Compound, Symmetry, Method, Highest Mo on-site moment magnitude within atom-centered spheres [μ_B]
cubic MoFr2Br6, #225, HSE, 1.52